Simulation summary

Q: What does SevenNet-0 (machine-learned potential) give for NbMoHfC in P-6m2?
A: The lowest optical phonon at the zone centre (negative if imaginary) is 35.53 cm⁻¹.